* F-43m AlP(110) on F-43m SiC(110): r2SCAN+rVV10 with HSE06 band edges valence band offset (AlP relative to SiC) 0.193 eV, conduction band offset (AlP relative to SiC) 0.235 eV